BaZnAl$_2$ in R$\bar{3}$m by r2SCAN -> shear elastic modulus 28.7 GPa, tensile modulus 70.1 GPa, lateral contraction ratio ν 0.22, D$_{calc}$ 4.07 g/cm³, B 41.7 GPa, A$_U$ 1.0
Sr$_3$BiP in Pnma by r2SCAN+rVV10 -> vibrational free energy at 50 K 20 meV atom⁻¹, vibrational free energy at 100 K 13 meV atom⁻¹, vibrational free energy at 200 K -17 meV atom⁻¹, vibrational free energy at 298 K -57 meV atom⁻¹, vibrational free energy at 600 K -226 meV atom⁻¹, vibrational free energy at 1000 K -509 meV atom⁻¹
Na$_2$NpHfN$_4$ in P2/m by r2SCAN -> energy separation to the next valence band of the same spin 0.02 eV
Nd2BiO2 in Cmce, (312) surface by r2SCAN+rVV10 (remark: perhaps lowered by a distortion) -> surface energy per unit area 0.9 J/m^2
BeSn$_2$N$_2$ in P2$_1$2$_1$2$_1$ by r2SCAN -> net magnetization 0.0 Bohr magnetons per atom
BaVCoP2 in I-4m2, at 6 GPa by WC -> net magnetization 0.1 Bohr magnetons per atom
HoTe(100)/As$_2$Te$_3$(001) junction by r2SCAN+rVV10 -> smallest cross-interface atomic separation 2.83 angstrom, interface dipole -0.74 eV
Ag$_5$Te$_3$ in I4/mcm by r2SCAN+rVV10 -> average atomic basin volume of silver from Bader analysis 20.5 Å³, average atomic basin volume of tellurium from Bader analysis 30.8 Å³
Al4NSb3 in I-42m, +3% uniaxial strain along [110] by PBEsol -> DOS within ~0.2 eV of E$_F$ 0.086 states/eV per atom, strain energy per atom 5.477 meV atom⁻¹, applied uniaxial stress (σ > 0 for tension) 2.494 GPa
Sr$_3$InGa in Cmcm by r2SCAN -> shear elastic modulus 16.7 GPa, tensile modulus 40.2 GPa, lateral contraction ratio ν 0.20, D$_{calc}$ 4.08 g/cm³, B 22.4 GPa, A$_U$ 0.22
Ti2Mo6Al in C2/m by r2SCAN -> average Bader charge of Ti 1.17 e, average Bader charge of Mo -0.49 e, average Bader charge of Al 0.60 e
Bi$_2$WO$_6$ in C2/m, negative charge carriers (e⁻) by r2SCAN + SOC -> Seebeck coefficient at 600 K and a carrier concentration of 1e+18 cm⁻³ -737 μV/K, Seebeck coefficient at 600 K and a carrier concentration of 1e+19 cm⁻³ -538 μV/K, Seebeck coefficient at 600 K and a carrier concentration of 1e+20 cm⁻³ -340 μV/K, Seebeck coefficient at 600 K and a carrier concentration of 1e+21 cm⁻³ -138 μV/K
TlDySe$_2$ in R$\bar{3}$m, at 300 K by r2SCAN+rVV10 -> κ$_L$ 1.6 W m⁻¹ K⁻¹, isotope-pure lattice thermal conductivity (LTC) 1.6 W m⁻¹ K⁻¹, phonon thermal conductivity κ$_{ph}$ in grains of size 100 nm 1.2 W m⁻¹ K⁻¹, lattice thermal diffusivity 1.1 mm²/s, C$_V$ 1.43 MJ/(m³ K), heat-capacity-weighted phonon–phonon linewidth in per cent of frequency 2.5
Zn4InHg3Al4 in I4mm by PBEsol -> atomic volume 18 A^3/atom
MoO$_3$ in Pnma by r2SCAN -> 4d-projected electron count per Mo site in the occupied bands 3.3, band center ε_4d − E$_{VBM}$ of occupied Mo states -4.22 eV, 2p-projected electron count per O site in the occupied bands 4.7, band center ε_2p − E$_{VBM}$ of occupied O states -2.54 eV
Ca$_2$CuZn$_2$P$_3$ in P6$_3$/mmc by r2SCAN + SOC (remark: The undoped crystal's own electrons and holes change the coefficient by 10 μV/K or more up to 10¹⁹ per cm³ at 600 K and up to 10¹⁹ at 900 K, and the second set's often at heavier doping and lower temperature too. Those values hang on the gap, and on giving electrons and holes the same relaxation time. r2SCAN usually makes a gap too narrow. HSE06 gives these bands a gap of 0.88 eV) -> undoped electrical conductivity over relaxation time along the a axis at 300 K 0.0011 ×10¹⁸ per Ω m s, undoped electrical conductivity over relaxation time along the a axis at 600 K 0.22 ×10¹⁸ per Ω m s, undoped electrical conductivity over relaxation time along the a axis at 900 K 1.7 ×10¹⁸ per Ω m s
Ag$_2$NiF$_5$ in Pbam by r2SCAN+U -> net magnetization 0.4 Bohr magnetons per atom
ZrTi$_2$Ni$_2$Pd$_2$As$_4$ in Pm by r2SCAN -> formation enthalpy -0.8 eV per atom
Pd9CuSb2 in P4/mmm by r2SCAN -> real dielectric function ε$_1$(633 nm) -8.8, imaginary relative permittivity (2nk) at 633 nm 27
NbAs(101)/SiSe$_2$(010) junction, lattice match 2 by r2SCAN+rVV10 (remark: this method failed a lab check: work of separation) -> work per unit area to separate the interface into two free surfaces 0.686 J/m^2
TlCuTiS3 in Cmc21 by r2SCAN+rVV10 -> shear elastic modulus 24 GPa, tensile modulus 59 GPa
CaZn$_2$IrO$_6$ in C2/c by r2SCAN -> principal EFG component V$_{zz}$ at the Ca site 3.23 ×10²¹ V/m², EFG asymmetry parameter η at the Ca site 0.53, magnitude of the Ca quadrupole coupling constant 3.19 MHz, maximum calcium nuclear quadrupole resonance (NQR) frequency 0.664 MHz, principal EFG component V$_{zz}$ at the Zn site 3.66 ×10²¹ V/m², EFG asymmetry parameter η at the Zn site 0.71
ScGa$_3$O$_6$ in P$\bar{6}$m2 by SevenNet-l3i5 (machine-learned potential) -> modulus of rigidity (Hill average) 43.59 GPa, isotropic Young's modulus in the Voigt–Reuss–Hill (VRH) scheme 120.6 GPa, stiffness matrix element C11 243.8 GPa, stiffness matrix element C12 209.6 GPa, stiffness matrix element C13 93.60 GPa, stiffness matrix element C33 278.4 GPa
Hf$_2$Pd$_2$Ag$_2$InAl in P$\bar{4}$m2 by r2SCAN -> DOS at E$_F$ 0.36 per eV per atom